CaCuO2 [P4/mmm], temperature: 300
functional: Boltzmann equation in PET-OMat, on a structure that the potential relaxed and DFT didn't
mean lattice thermal conductivity at 300 K by the Boltzmann equation in a learned potential: 6.88 W/(m K)
lattice thermal conductivity in its best direction at 300 K by the Boltzmann equation in a learned potential: 8.25 W/(m K)
lattice thermal conductivity in its worst direction at 300 K by the Boltzmann equation in a learned potential: 4.15 W/(m K)
ratio of the best direction's lattice thermal conductivity to the worst's at 300 K by the Boltzmann equation in a learned potential: 1.99
mean lattice thermal conductivity with one isotope of each element at 300 K by the Boltzmann equation in a learned potential: 6.95 W/(m K)
mean width of the phonons, as a share of their frequency, at 300 K by the Boltzmann equation in a learned potential: 4.80 %

Ti2Nb3Ir4AuGe5 [I-4m2], temperature: 300
functional: Boltzmann equation in PET-MAD, on a structure that the potential relaxed and DFT didn't
mean lattice thermal conductivity at 300 K by the Boltzmann equation in a learned potential: 13.77 W/(m K)
lattice thermal conductivity in its best direction at 300 K by the Boltzmann equation in a learned potential: 15.79 W/(m K)
lattice thermal conductivity in its worst direction at 300 K by the Boltzmann equation in a learned potential: 9.74 W/(m K)
ratio of the best direction's lattice thermal conductivity to the worst's at 300 K by the Boltzmann equation in a learned potential: 1.62
mean lattice thermal conductivity with one isotope of each element at 300 K by the Boltzmann equation in a learned potential: 14.24 W/(m K)
mean width of the phonons, as a share of their frequency, at 300 K by the Boltzmann equation in a learned potential: 0.35 %